DFT results

Ge2Li4N6Sr3 (C2/m, #12) by r2SCAN meta-GGA → clamped-ion dielectric permittivity ε(∞) 5.00, ionic dielectric constant ε_ion 15.8, optical refractive index 2.24, n_max − n_min 0.109, sub-gap reflectivity R 0.146, electronic polarizability 26.4 Å³ per formula unit